Calculated properties

When amorphous Ni50B34W10Ta6 is calculated with DFT-r2SCAN (remark: a learned potential made the glass; this method failed its lab check), the thermal conductivity k at 300 K is 4.74 W/m-K, the electron thermal conductivity at 300 K is 4.09 W/m-K and the lattice thermal conductivity at 300 K is 0.64 W/m-K.